Calculated properties

When interstitial P in HfO2 in Pca21 (in the growth that favours it most) is calculated with r2SCAN with HSE06 band edges, the formation energy with Fermi level at valence band top (charge +5) is -8.88 eV, the formation energy with Fermi level at valence band top (charge +3) is -4.25 eV, the formation energy with Fermi level at valence band top (charge +2) is -0.07 eV, the formation energy with Fermi level at valence band top (charge +1) is 2.62 eV, the formation energy with Fermi level at valence band top (charge 0) is 6.76 eV and the formation energy with Fermi level at valence band top (charge -1) is 10.07 eV. We ran r2SCAN with HSE06 band edges on the point defect O_Se in RuPSe in P21/c (in the growth that favours it most) (remark: further charges may be stable) and found that its formation energy with Fermi level at valence band top (charge +2) is 1.73 eV, its formation energy with Fermi level at valence band top (charge +1) is 2.05 eV, its formation energy with Fermi level at valence band top (charge 0) is 2.29 eV, its formation energy with Fermi level at valence band top (charge -1) is 2.80 eV and its formation energy with Fermi level at valence band top (charge -2) is 3.53 eV. We ran r2SCAN with HSE06 band edges on interstitial Ag in AgI3O8 in Pnc2 (in equilibrium with the phases into which the crystal would decompose) and found that its formation energy with Fermi level at valence band top (charge +1) is -0.49 eV and its formation energy with Fermi level at valence band top (charge -1) is 3.63 eV. When the point defect Sb_Se in orthorhombic antimony selenide in Pnma (site 4c at 0.11 0.25 0.96, in the growth that favours it most) is calculated with r2SCAN+rVV10 with HSE06 band edges (remark: The perfect crystal gains by a distortion that a defect or a carrier set off in another calculation, so it is probably unstable at 0 K, and these numbers are for the undistorted form), the formation energy with Fermi level at valence band top (charge +1) is 0.86 eV, the formation energy with Fermi level at valence band top (charge 0) is 1.40 eV and the formation energy with Fermi level at valence band top (charge -1) is 1.70 eV. When the point defect N_Sb in GaIr2Nb2Sb in I-42d (in the growth that favours it most) is calculated with r2SCAN with HSE06 band edges, the formation energy with Fermi level at valence band top (charge -2) is 7.58 eV. We ran r2SCAN with HSE06 band edges on the point defect Te_S in VCu3Te3S in R3m (in the growth that favours it most) and found that its formation energy with Fermi level at valence band top (charge 0) is 0.02 eV. We ran r2SCAN+rVV10 with HSE06 band edges on the point defect Sb_Te in Rb2Te3 in Pnma (site 4c at 0.38 0.25 0.17, in the growth that favours it most) and found that its formation energy with Fermi level at valence band top (charge +1) is 0.46 eV, its formation energy with Fermi level at valence band top (charge 0) is 0.61 eV and its formation energy with Fermi level at valence band top (charge -1) is 1.57 eV. When the point defect Mn_Ti in Ti3O3N2 in Cm (site 2a at 0.73 0 0.89, in equilibrium with the phases into which the crystal would decompose) is calculated with r2SCAN with HSE06 band edges (remark: further charges may be stable), the formation energy with Fermi level at valence band top (charge -1) is 3.08 eV. When the point defect Be_B in CaB4S7 in Pmn21 (site 4b at 0.25 0.17 0.39, in the growth that favours it most) is calculated with r2SCAN with HSE06 band edges (remark: further charges may be stable), the formation energy with Fermi level at valence band top (charge +1) is 1.24 eV, the formation energy with Fermi level at valence band top (charge 0) is 1.22 eV and the formation energy with Fermi level at valence band top (charge -1) is 1.86 eV. When the point defect N_O in BaSiP2O8 in C2/m (site 8j at 0.02 0.25 0.33, in the growth that favours it most) is calculated with r2SCAN with HSE06 band edges (remark: further charges may be stable), the formation energy with Fermi level at valence band top (charge 0) is 2.55 eV and the formation energy with Fermi level at valence band top (charge -1) is 5.37 eV. When the point defect Mg_i in cubic magnesium phosphide (in the growth that favours it most) is calculated with r2SCAN with HSE06 band edges (remark: further charges may be stable), the formation energy with Fermi level at valence band top (charge +2) is -2.84 eV, the formation energy with Fermi level at valence band top (charge +1) is -0.76 eV and the formation energy with Fermi level at valence band top (charge 0) is 1.45 eV. When the point defect Se_Si in BeAg2SiSe4 in I-4 (in the growth that favours it most) is calculated with r2SCAN with HSE06 band edges (remark: further charges may be stable), the formation energy with Fermi level at valence band top (charge +2) is 1.74 eV, the formation energy with Fermi level at valence band top (charge 0) is 1.56 eV, the formation energy with Fermi level at valence band top (charge -1) is 3.06 eV, the formation energy with Fermi level at valence band top (charge -2) is 4.71 eV, the formation energy with Fermi level at valence band top (charge -3) is 7.27 eV and the formation energy with Fermi level at valence band top (charge -4) is 9.70 eV. When the point defect Mg_Nd in MoNdO4Br in P-1 (site 2i at 0.14 0.13 0.73, in the growth that favours it most) is calculated with r2SCAN with HSE06 band edges (remark: further charges may be stable), the formation energy with Fermi level at valence band top (charge +1) is 2.13 eV, the formation energy with Fermi level at valence band top (charge 0) is 2.03 eV and the formation energy with Fermi level at valence band top (charge -1) is 3.53 eV. We ran r2SCAN+rVV10 with HSE06 band edges on the point defect Te_Se in ZnCd2Te2Se in Cmc21 (in the growth that favours it most) and found that its formation energy with Fermi level at valence band top (charge 0) is -0.07 eV. We ran r2SCAN with HSE06 band edges on the point defect O_i in Y3LaO6 in C2 (in the growth that favours it most) (remark: further charges may be stable) and found that its formation energy with Fermi level at valence band top (charge 0) is 1.82 eV, its formation energy with Fermi level at valence band top (charge -1) is 3.72 eV and its formation energy with Fermi level at valence band top (charge -2) is 5.27 eV. We ran r2SCAN with HSE06 band edges on the point defect O_F in MoErO4F in P21/c (in the growth that favours it most) and found that its formation energy with Fermi level at valence band top (charge +3) is -1.40 eV, its formation energy with Fermi level at valence band top (charge +2) is -1.01 eV, its formation energy with Fermi level at valence band top (charge 0) is 1.75 eV and its formation energy with Fermi level at valence band top (charge -1) is 3.96 eV. When the point defect V_Br in PrOBr (praseodymium oxybromide) in P4/nmm (in the growth that favours it most) is calculated with r2SCAN+rVV10 with HSE06 band edges, the formation energy with Fermi level at valence band top (charge +1) is -3.48 eV, the formation energy with Fermi level at valence band top (charge 0) is 0.62 eV and the formation energy with Fermi level at valence band top (charge -1) is 5.47 eV. When the point defect Ca_Na in Na2KP3O9 in P-1 (site 2i at 0.23 0.93 0.83, in the growth that favours it most) is calculated with r2SCAN with HSE06 band edges, the formation energy with Fermi level at valence band top (charge +1) is -3.54 eV and the formation energy with Fermi level at valence band top (charge -1) is 5.82 eV. When Pd vacancy in half-Heusler YPdSb in F-43m (in the growth that favours it most) is calculated with r2SCAN with HSE06 band edges, the formation energy with Fermi level at valence band top (charge 0) is 0.37 eV. When the point defect Cl_O in LuNbO4 (lutetium niobate) in P2/c (site 4g at 0.25 0.07 0.59, in the growth that favours it most) is calculated with r2SCAN with HSE06 band edges (remark: further charges may be stable), the formation energy with Fermi level at valence band top (charge 0) is 2.81 eV and the formation energy with Fermi level at valence band top (charge -1) is 8.39 eV. When Y vacancy in YSc3O6 in Ia-3 (in the growth that favours it most) is calculated with r2SCAN with HSE06 band edges, the formation energy with Fermi level at valence band top (charge +2) is 4.25 eV, the formation energy with Fermi level at valence band top (charge +1) is 5.15 eV, the formation energy with Fermi level at valence band top (charge 0) is 6.28 eV, the formation energy with Fermi level at valence band top (charge -2) is 8.62 eV and the formation energy with Fermi level at valence band top (charge -3) is 10.37 eV. When N on O's site in SrCa3O4 in Pm-3m (site 1b at 0.5 0.5 0.5, in the growth that favours it most) is calculated with r2SCAN with HSE06 band edges, the formation energy with Fermi level at valence band top (charge 0) is 1.08 eV and the formation energy with Fermi level at valence band top (charge -1) is 3.20 eV. When Al vacancy in GaAl2Sb3 in Cc (site 4a at 0.0 0.42 1.0, in the growth that favours it most) is calculated with r2SCAN+rVV10 with HSE06 band edges (remark: further charges may be stable), the formation energy with Fermi level at valence band top (charge +1) is 2.28 eV, the formation energy with Fermi level at valence band top (charge -1) is 2.81 eV, the formation energy with Fermi level at valence band top (charge -2) is 3.34 eV and the formation energy with Fermi level at valence band top (charge -3) is 4.12 eV. We ran r2SCAN with HSE06 band edges on the point defect V_Ge in GeSi3 in P-4m2 (in the growth that favours it most) and found that its formation energy with Fermi level at valence band top (charge +1) is 4.09 eV, its formation energy with Fermi level at valence band top (charge 0) is 3.78 eV, its formation energy with Fermi level at valence band top (charge -1) is 4.49 eV, its formation energy with Fermi level at valence band top (charge -2) is 5.47 eV and its formation energy with Fermi level at valence band top (charge -3) is 7.18 eV. We ran r2SCAN with HSE06 band edges on Te on Zn's site in Zn8TeSe7 in F-43m (site 16e at 0.62 0.62 0.62, in the growth that favours it most) (remark: further charges may be stable) and found that its formation energy with Fermi level at valence band top (charge +2) is 1.42 eV, its formation energy with Fermi level at valence band top (charge +1) is 1.63 eV, its formation energy with Fermi level at valence band top (charge 0) is 2.29 eV, its formation energy with Fermi level at valence band top (charge -1) is 4.08 eV and its formation energy with Fermi level at valence band top (charge -2) is 6.18 eV. We ran r2SCAN with HSE06 band edges on the point defect Bi_i in beta-bismuth niobate (in the growth that favours it most) (remark: further charges may be stable) and found that its formation energy with Fermi level at valence band top (charge +3) is -3.40 eV, its formation energy with Fermi level at valence band top (charge +2) is -0.23 eV and its formation energy with Fermi level at valence band top (charge +1) is 2.32 eV. We ran r2SCAN+rVV10 with HSE06 band edges on the point defect Mn_In in Al2InAs3 in Cc (in the growth that favours it most) and found that its formation energy with Fermi level at valence band top (charge -1) is 1.53 eV and its formation energy with Fermi level at valence band top (charge -2) is 4.20 eV. We ran r2SCAN with HSE06 band edges on C on As's site in MgCdSi2As4 in I-4 (in the growth that favours it most) and found that its formation energy with Fermi level at valence band top (charge 0) is 3.03 eV and its formation energy with Fermi level at valence band top (charge -1) is 3.06 eV. We ran r2SCAN with HSE06 band edges on the point defect Zr_Y in K-phase YSiO2N in C2/c (site 4e at 0 0.01 0.25, in the growth that favours it most) (remark: By its imaginary polar vibration the perfect crystal would distort at 0 K, and these numbers are for the undistorted form) and found that its formation energy with Fermi level at valence band top (charge +1) is -2.53 eV, its formation energy with Fermi level at valence band top (charge 0) is 2.20 eV, its formation energy with Fermi level at valence band top (charge -2) is 12.25 eV and its formation energy with Fermi level at valence band top (charge -3) is 17.10 eV. We ran r2SCAN+rVV10 with HSE06 band edges on the point defect Cu_i in sulvanite-type copper tantalum telluride (in the growth that favours it most) and found that its formation energy with Fermi level at valence band top (charge +1) is 0.00 eV and its formation energy with Fermi level at valence band top (charge 0) is 1.33 eV. When Cl on Se's site in BiSe2 in C2/m (site 4i at 0.31 0 0.38, in the growth that favours it most) is calculated with r2SCAN+rVV10 with HSE06 band edges, the formation energy with Fermi level at valence band top (charge +1) is -0.24 eV and the formation energy with Fermi level at valence band top (charge 0) is 0.54 eV. When the point defect Al_Ge in Ca4GeP4 in P42/nmc (in the growth that favours it most) is calculated with r2SCAN with HSE06 band edges (remark: further charges may be stable), the formation energy with Fermi level at valence band top (charge +1) is 1.12 eV and the formation energy with Fermi level at valence band top (charge -1) is 0.99 eV.